Simulation summary

At the PET-MAD-S 1.6 (machine-learned potential) level, GaAl$_{2}$Sb$_{3}$ (No. 156) shows a unit cell volume of 176.0 Å³ and a number of atoms in the cell of 6.
At the DFT (PBE) level, Pb$_{2}$InSnTe$_{4}$ (No. 166) shows a unit cell volume (hexagonal axes) of 806.6 Å³, a number of atoms in the cell of 24 and a volume per atom of 33.61 Å³.
At the SCAN level, NbMoS$_{3}$ (No. 11) shows a unit cell volume of 173.4 Å³ and a number of atoms in the cell of 10.
At the DFT (r2SCAN) level, Th$_{2}$RuPtSb$_{4}$ (No. 115) shows a unit cell volume of 195.9 Å³ and a number of atoms in the cell of 8.
At the revPBE level, ZrTaC$_{2}$ (No. 166) shows a unit cell volume (hexagonal axes) of 145.7 Å³ and a number of formula units Z of 3.
At the DFT (PBEsol) level, orthorhombic osmium diboride (No. 59) shows a unit cell volume of 54.31 Å³ and a number of formula units Z of 2.
According to r2SCAN+rVV10, YbAtF (No. 129) has a unit cell volume (Z = 2) of 151.7 Å³.
At the rVV10 level, Ba2TiSnO6 (P4/mmm) shows a unit cell volume of 139.0 Å³ and a number of formula units Z of 1.
According to r2SCAN+D3(BJ), C$_{10}$H$_{8}$Cl$_{2}$AuI$_{2}$N$_{2}$ (No. 2) has a unit cell volume (25 atoms) of 344.7 Å³.
According to DFT (r2SCAN), La2PbHfO6 (R3) has a unit cell volume (hexagonal axes, 30 atoms) of 484.6 Å³ and a volume per atom of 16.15 Å³.
According to r2SCAN+rVV10, C$_{13}$H$_{9}$BF$_{2}$N$_{2}$O (No. 9) has a unit cell volume of 1083 Å³ and a number of formula units Z of 4.
At the PW91 level, Hf$_{4}$Ta$_{2}$CN$_{5}$ (No. 164) shows a unit cell volume (12 atoms) of 139.0 Å³ and a volume per atom of 11.58 Å³.